formula, symmetry, system, functional, result
Ru4FeGa5 (110) surface, P4/mmm, 8.4 Å slab, GGA-PBEsol, average nearest-neighbor distance 2.521 angstrom; slab thickness between the outermost nuclei 6.878 angstrom; min. internuclear distance 2.450 angstrom
PoBiBr, P3m1, "+3% uniaxial strain along [11-20], other dimensions held", HSE06+D3, average nearest-neighbor distance 3.101 angstrom; distance from bismuth to the closest atom in its first coordination shell 3.084 angstrom; maximum distance from Bi to its first-shell neighbors 3.143 angstrom